Simulation summary

SrMnZn3 in Pm-3m; LDA (remark: not the ground state); magnetic moment: 0.00 μB per formula unit
Rb3U2PuTe6 in C2/m, monoclinic; r2SCAN+rVV10; magnetic moment: 0.00 μB per formula unit
tungsten telluride in Pmn2_1, orthorhombic; HSE06+D3; magnetic moment: 0.00 μB per formula unit
CoCu5 in P4/mmm, tetragonal; LDA (remark: another spin order may be lower); magnetic moment: 1.57 μB per formula unit
ThSb in Pm-3m; r2SCAN; magnetic moment: 0.71 μB per formula unit
Ba2CuF6 in Cmce, orthorhombic; r2SCAN+U (remark: the magnetic order is undecided); magnetic moment: 1.00 μB per formula unit
KLiIn2Sb2 in P3m1, trigonal; r2SCAN; magnetic moment: 0.00 μB per formula unit
Tm3Cu4Si4 in Immm; r2SCAN (remark: 4f moments left out); magnetic moment: 0.00 μB per formula unit